r²SCAN gives Ta6MoIr [I4/mmm] a states at the Fermi level of 0.48 per eV per atom.

r2SCAN+U predicts that Tl2MgCr3F12 [R-3m] has a net magnetic moment of 0.56 μB per atom.

HSE06 predicts that Li5Mn6O12 [P1] has a sizes of the largest moments within atomic spheres (Mn) of 3.30 μB.

r2SCAN+rVV10 predicts that P6322 CaTa4O11(10-12) on Fm-3m GeTe(110) has a shortest distance across of 1.86 Å.

r²SCAN predicts that La2RuC4 [Ibam] has a states at the Fermi level per eV per atom of its element (La 5d) of 0.21, a states at the Fermi level per eV per atom of its element (La 4f) of 0.028, a states at the Fermi level per eV per atom of its element (Ru 4d) of 0.22 and a states at the Fermi level per eV per atom of its element (C 2p) of 0.070.

When SmN (Fm-3m) is measured, the density is 8.5 g/cm³ (cubic, theoretical density). r²SCAN predicts that SmN [Fm-3m] (remark: 4f levels left out) has a density of 8.46 g/cm³.

r²SCAN predicts that La4O4SeS2 [Amm2] has a strongest Raman line of 394 cm-1, a strongest Raman line percent of area of 84, a strongest Raman line efficiency of 17000 ×10⁻⁹ per cm per sr, a total Raman efficiency of 21000 ×10⁻⁹ per cm per sr and a mean electronic permittivity of 5.62.

PBE0 gives a Cl substitutional on O (Cl_O) in alpha-Al2O3 (remark: the host may rearrange around Cl_O(-1)) a metastable transition level above valence band (0/-1) of 7.66 eV.

r²SCAN gives LaPdAu11 [C2/m] a unscreened plasma energy of free electrons of 4.26 eV, a least unscreened plasma energy over polarisations of 3.36 eV, a plasmonic quality −ε1/ε2 at 633 nm of 0.43, a sunlight absorbed by an opaque piece of 35 %, a daylight through a 10 nm film of 29 % and a width of hyperbolic range of 0.00 eV.

r²SCAN predicts that AcScNpO6 [P-31c] has an energy above hull of 0.0 meV/atom, a cohesive energy of 6.74 eV/atom, a density of 7.11 g/cm³ and a formation energy with spin-orbit coupling of -3.555 eV/atom.

TASK gives an In substitutional on Tl (In_Tl) (site 1 of 2) in KNaTl2Br4 [P2/m] (1 in 8) a calculated widest gap near the Fermi level of 4.646 eV and a calculated gap between filled and empty levels of 4.646 eV.

r2SCAN+rVV10 with HSE06 band edges gives P21212 Pd7Se4(100) on I4/mcm Ba3SiO5(001) (remark: this method failed a lab check: a barrier's change between two metals on one substrate) an electron barrier of 3.88 eV and a hole barrier of 1.06 eV.